Computed values

lanthanum beryllium silicide La2Be29Si4 (space group P321); DFT-r2SCAN; cell volume V (35 atoms) 365.4 Å³; volume per atom 10.44 Å³
CdZnAsPS6 (space group P1); PET-OMat-S+D3(BJ) (machine-learned potential); cell volume V 212.2 Å³; number of formula units Z 1
Zr-Co-Sn compound ZrCoSn (space group P-62m); DFT-r2SCAN; cell volume V 158.7 Å³; number of formula units Z 3
rubidium carbide RbC (space group Pnma); DFT-PBEsol; cell volume V 419.3 Å³; number of formula units Z 8
platinum telluride PtTe5 (space group C2/m); r2SCAN+D4; cell volume V (12 atoms) 347.3 Å³
lanthanum platinum phosphide LaPtP (space group P213); DFT-r2SCAN; cell volume V 258.6 Å³; number of atoms in the cell 12; volume per atom 21.55 Å³
In2Ga3AlAs5P (space group P1); DFT (LDA); cell volume V (12 atoms) 281.3 Å³
B2 TaRu; WC; cell volume V (2 atoms) 31.18 Å³; volume per atom 15.59 Å³